First-principles data

crystal & symmetry & system & method & remark & result \\
\hline
monoclinic boron oxyfluoride & Cm, monoclinic & - & HSE06 hybrid DFT & - & high-frequency relative permittivity 2.06; index of refraction (n) 1.44; birefringence Δn 0.202; reflectance in the transparent region below the gap 0.032; optical polarizability 2.06 Å³ per formula unit \\
tetragonal MgInAlO4 & P4122, tetragonal & temperature: 600 K & r2SCAN meta-GGA & - & median free path of the heat carriers 45 nm; median v_g of heat-carrying phonons 4.1 km s⁻¹; median τ_ph (heat carriers) 10 ps \\
monoclinic Ag2B2SeS3 & C2, monoclinic & temperature: 300 K & r2SCAN meta-GGA & - & phonon frequency below which 50% of the heat is carried 47 cm^-1; phonon frequency below which 90% of the heat is carried 296 cm^-1 \\
alpha-rubidium azide & - & - & DFT (PBEsol) & - & computed band gap 4.2 eV \\
cubic MgZn7Se8 & F-43m, cubic & tantalum at the magnesium position, under the most favorable growth conditions for the defect & r²SCAN with HSE06 band edges & further charges may be stable & formation energy in the +3 charge state with the Fermi level at the valence band maximum -0.98 eV; formation energy in the +2 charge state with the Fermi level at the valence band maximum -0.39 eV; formation energy in the +1 charge state with the Fermi level at the valence band maximum 0.62 eV \\
K2Ni2TeO6 & C2/m & - & r²SCAN+U & - & electron m* at 5° relative to the a–b plane normal 0.62 m0; m_e* perpendicular to that axis 0.48 m0 \\
monoclinic LiZr3TaN6 & C2, monoclinic & - & r2SCAN meta-GGA & - & frequency of the lowest-lying optic mode at the zone centre 79 cm^-1; frequency of the highest optical mode at q = 0 neglecting LO–TO splitting 767 cm^-1 \\
monoclinic W3Te5S & Cm, monoclinic & - & HSE06 hybrid DFT & doubtful: it includes the strain energy of another functional's geometry & mixing enthalpy with respect to R3m WS2 and R3m WTe2 14.65 meV/atom \\
cubic Nb6AlSn & Pm-3, cubic & - & HSE06 hybrid DFT & - & density of states N(E) averaged over approximately E_F ± 0.2 eV 0.829 states/eV per atom \\
orthorhombic PdHgIn4 & Imma, orthorhombic & - & PET-MAD-S 1.6 (machine-learned potential) & - & ΔE_f -0.3 eV/atom \\
tetragonal NbRu3Ge2 & P4/mmm, tetragonal & - & optB88-vdW & doubtful: it includes the strain energy of another functional's geometry & ΔE_f -0.1 eV/atom \\
monoclinic KAgZn3O4 & Cm, monoclinic & - & HSE06 hybrid DFT & - & computed band gap 1.7 eV \\